According to PBEsol, at the ground state's structure, SrBaCs2I6 [P21/c] has an estimated depth of Ce³⁺'s 5d level below the conduction band of 1.77 eV.